DFT results

AlSrGeF (P4/nmm), at 300 K
functional: r²SCAN
cubic-to-harmonic force ratio in percent at classical thermal displacements: 20
% of heat-carrying phonon scattering from 4ph processes: 8
100 × κC/(κP + κC): 2